First-principles data

- Mg3Zr2TiPd6 (Immm): r2SCAN unit cell volume 402.0 Å³, number of atoms in the cell 24
- BaSbO2Cl (Cmcm): r2SCAN conventional cell volume (Z = 4) 421.3 Å³, volume per atom 21.07 Å³
- HfZr2N3 (P-3m1): PBEsol unit cell volume 69.89 Å³, number of formula units Z 1
- Cs2MgBr4 (I4/mmm): r²SCAN+D3(BJ)-ATM conventional cell volume 508.8 Å³, number of formula units Z 2
- Co4PtGe (P-6m2): PBEsol unit cell volume 71.96 Å³, number of atoms in the cell 6
- YVIr2Sb2 (Pmn21): PET-MAD-S 1.6 (machine-learned potential) volume of the conventional unit cell 251.9 Å³, number of formula units Z 2, volume per atom 20.99 Å³
- Tm2HgSe4 (Fd-3m): r²SCAN+rVV10 unit cell volume (Z = 8) 1547 Å³, volume per atom 27.62 Å³
- AgTeF6 (Fm-3m): PET-MAD-S 1.6 (machine-learned potential) unit cell volume (Z = 4) 644.3 Å³